Calculated properties

At the r2SCAN level, NbFeSn4 (space group P4/nbm) shows a volume of the unit cell (12 atoms) of 253.8 Å³.
According to optB86b-vdW, 2H-WS2 (space group P63/mmc) has a volume of the unit cell (6 atoms) of 108.3 Å³ and a volume per atom of 18.05 Å³.
According to r2SCAN, Li2Tl (space group R-3m) has a volume of the unit cell (hexagonal axes, 18 atoms) of 389.0 Å³.
At the MACE-MPA-0 (machine-learned potential) level, HfTiRh6In4 (space group Amm2) shows a volume of the unit cell of 402.0 Å³ and a number of formula units Z of 2.
According to PBE0, NaH2P3O6F6 (space group C2/c) has a volume of the unit cell of 1373 Å³, a number of formula units Z of 4 and a volume per atom of 19.07 Å³.
At the HSE06 level, Sr2YBiO2Te3 (space group Cm) shows a volume of the unit cell of 504.0 Å³ and a number of atoms in the cell of 18.
At the PET-OMat-S (machine-learned potential) level, AlBN2 (space group P3m1) shows a volume of the unit cell (4 atoms) of 33.44 Å³.
At the GFN1-xTB (tight binding) level, ordered Sn0.125Si0.875 (space group Pmm2) shows a volume of the unit cell (8 atoms) of 183.6 Å³ and a volume per atom of 22.95 Å³.